When Cu2S2O7 (C2/c) is calculated with r2SCAN, the mean Bader charge on copper atoms is 0.79 e, the mean Bader charge on sulfur atoms is 3.98 e and the mean Bader charge on oxygen atoms is -1.36 e.
We ran r2SCAN on Ag2Se (Pnma) and found that its mean Bader charge on silver atoms is 0.30 e and its mean Bader charge on selenium atoms is -0.60 e.